Calculated properties

PET-MAD-S 1.6 (machine-learned potential) run on BGaNSb [P3m1, #156] finished: cell volume V (Z = 1) = 60.77 Å³, volume per atom = 15.19 Å³
PBEsol run on O₄RuV [Cmmm, #65] finished: unit cell volume (12 atoms) = 118.6 Å³